Simulation summary

At the r2SCAN meta-GGA level, Tl$_3$La$_3$SeS$_2$Te$_3$ [Cm] (remark: doubtful) shows a mean electron effective mass of 1.08 electron masses. At the r²SCAN+rVV10 level, TlMoOCl$_4$ [C2] (remark: doubtful) shows a mean electron effective mass of 4.16 electron masses. According to r²SCAN+rVV10, InCsSb [C2/m] has a mean electron effective mass of 0.20 electron masses. According to r²SCAN+rVV10, C$_{11}$H$_9$NO$_4$ [P2$_1$] has a mean electron effective mass of 14.00 electron masses.